Computed values

crystal, space group, method, remark, result
GeBiTe2Se, C2, MACE-MPA-0+D3(BJ) (machine-learned potential), -, unit cell volume (Z = 4) 616.7 Å³
PtIrSbTe2, #33, r2SCAN+rVV10, -, cell volume (Z = 4) 452.0 Å³; volume per atom 22.60 Å³
ZrTiS4, #115, DFT (PBEsol), -, cell volume 112.8 Å³; number of formula units Z 1; volume per atom 18.80 Å³
BaCa2Zn, P4/mmm, DFT (r2SCAN), -, unit-cell volume (4 atoms) 150.1 Å³
Cr2Fe5Ni, #139, DFT (PBEsol), doubtful, conventional cell volume (Z = 2) 169.5 Å³
Hg3BeTe4, #121, r2SCAN+rVV10, -, cell volume (16 atoms) 496.6 Å³
UPb2, #65, DFT (PBEsol), -, cell volume (Z = 4) 315.9 Å³
HfZr5N6, #8, DFT (PBEsol), -, unit cell volume 281.4 Å³; number of formula units Z 2